First-principles data

SrMgZn2Ge2 (space group C2/m) was studied in PBEsol, where its unit cell volume (Z = 2) equals 242.0 Å³ and its volume per atom equals 20.17 Å³.

Ga5AlN4As2 (space group P3m1) was studied in BEEF-vdW, where its cell volume V equals 182.6 Å³, its number of formula units Z equals 1 and its volume per atom equals 15.22 Å³.